When tetragonal InGaSb2 (100) [zincblende (110)] grown on cubic GaN (110) is calculated with r2SCAN+rVV10, the work of separation is 1.06 J/m², the shortest distance across is 2.03 Å and the interface dipole is 0.13 eV. When hexagonal YSi2 (10-11) grown on hexagonal AlN (11-20) is calculated with r2SCAN+rVV10 (remark: this method failed a lab check: work of separation), the work of separation is 1.46 J/m². We ran r2SCAN+rVV10 on orthorhombic InS (100) grown on cubic ZnS (110) and found that its work of separation is 0.424 J/m², its shortest distance across is 2.30 Å and its interface dipole is -0.0800 eV. We ran r2SCAN+rVV10 on orthorhombic AuSn4 (010) grown on hexagonal CdS (10-10) (remark: this method failed a lab check: work of separation) and found that its work of separation is 0.614 J/m². We ran r2SCAN+rVV10 on cubic Al (110) grown on orthorhombic BaZnOS (011), fit 2 (remark: this method failed a lab check: work of separation) and found that its work of separation is 0.878 J/m². We ran r2SCAN+rVV10 on Pnma Sb2Se3(101) on P63/mmc MnTe(10-10) and found that its work of separation is 0.176 J/m², its shortest distance across is 3.46 Å and its interface dipole is -0.0593 eV. When cubic ZnSe (111)A grown on tetragonal TeO2 (100) is calculated with r2SCAN+rVV10, the work of separation is 0.395 J/m², the shortest distance across is 2.00 Å and the interface dipole is 0.817 eV. We ran r2SCAN+rVV10 on tetragonal Bi2O2Se (101) grown on tetragonal Bi2O2Te (101) and found that its work of separation is 1.28 J/m², its shortest distance across is 2.29 Å and its interface dipole is -0.0766 eV. When hexagonal PtSb (10-10) grown on orthorhombic PdS2 (001) is calculated with r2SCAN+rVV10 (remark: this method failed a lab check: work of separation), the work of separation is 0.48 J/m². We ran r2SCAN+rVV10 on orthorhombic PdF4 (010) grown on hexagonal BeO (10-10) and found that its work of separation is 1.36 J/m², its shortest distance across is 1.63 Å and its interface dipole is 3.06 eV. We ran r2SCAN+rVV10 on cubic TiN (100) grown on cubic PdSb2 (100) and found that its work of separation is 1.07 J/m², its shortest distance across is 2.84 Å and its contact potential is -1.82 eV. When cubic MgAg (111) grown on hexagonal ZrNi3 (0001) is calculated with r2SCAN+rVV10, the work of separation is 2.64 J/m², the shortest distance across is 2.57 Å and the contact potential is -0.80 eV. We ran r2SCAN+rVV10 on Pnma Pd3B(001) on Cmcm Sr2Ta2O7(010) (remark: this method failed a lab check: work of separation) and found that its work of separation is 1.03 J/m². When cubic TmAu (100) grown on monoclinic HfZrO4 (001) [ferroelectric hafnia (100)] is calculated with r2SCAN+rVV10 (remark: this method failed a lab check: work of separation), the work of separation is 3.15 J/m². We ran r2SCAN+rVV10 on the Ga2O3 (100) (β-gallia type)/Nb (110) interface (remark: this method failed its lab check) and found that its work of separation is 1.95 J/m², its work of adhesion (at most twice the metal's surface energy) is 1.95 J/m² and its contact angle is 102 degrees. When Fd-3m Si(111) on Fd-3m Ge(111) is calculated with r2SCAN+rVV10, the work of separation is 3.20 J/m² and the shortest distance across is 2.40 Å.